{"formula": "BeIrSr2", "sg": "No. 160", "xc": "r²SCAN+rVV10", "magnetic moment [μB per formula unit]": 0.00}
{"formula": "Co2Ru", "sg": "No. 164", "xc": "PBEsol", "remark": "not the ground state", "total spin moment [μB/formula unit]": 2.62}
{"formula": "Li2SrCaBi2", "sg": "P-3m1", "xc": "r²SCAN", "total magnetic moment [μB per formula unit]": 0.00}
{"formula": "AuCs3Si4", "sg": "No. 59", "xc": "HSE06", "total magnetic moment [μB/formula unit]": 0.00}
{"formula": "Ti5Mn2N8", "sg": "No. 139", "xc": "r²SCAN", "total spin moment [μB/formula unit]": 7.10}
{"formula": "LaMnSO6", "sg": "C2/c", "xc": "r²SCAN", "remark": "another spin order may be lower", "magnetic moment [μB/formula unit]": 4.00}
{"formula": "Ti5Mn2Mg3N10", "sg": "No. 8", "xc": "r²SCAN", "total magnetic moment per formula unit [μB]": 0.00}
{"formula": "PuFeCd2O6", "sg": "No. 148", "xc": "r²SCAN+U", "net magnetic moment [μB per formula unit]": 8.0}